Calculations on trigonal Mo6Ta2Ti (P-31m) with PBEsol yield a volume per atom of 15.8 Å3/atom.
Calculations on monoclinic Bi2ClCrSe4 (C2/m) with r²SCAN+rVV10 yield a volume per atom of 24.4 Å3/atom.
Calculations on Ca2Pb3Si3O11 (P-6) with r2SCAN yield a volume per atom of 15.2 Å3/atom.
With r2SCAN, we obtain for triclinic Mg3Mo2O11Se (P-1) a volume per atom of 12.1 Å3/atom.
With r2SCAN, we obtain for tetragonal In2La4O (I4/mmm) a volume per atom of 30.3 Å3/atom.
With MACE-MPA-0 (machine-learned potential), we obtain for rhombohedral Mn4Pt3 (R3) (remark: not the ground state) a volume per atom of 14.6 Å3/atom.
With r2SCAN, we obtain for trigonal F6LiScSr (P-31c) a volume per atom of 14.1 Å3/atom.
Calculations on rhombohedral Am3BiO14Sn4 (R-3m) with r2SCAN yield a volume per atom of 13.5 Å3/atom.